Simulation summary

compound; symmetry; method; rms displacement along one axis at 0 K (Li) [Å]; rms displacement along one axis at 0 K (Zn) [Å]; rms displacement along one axis at 0 K (Ge) [Å]; rms displacement along one axis at 0 K (O) [Å]
monoclinic lithium zinc germanate (Li₂ZnGeO₄); Pc; r2SCAN; 0.079; 0.043; 0.036; 0.055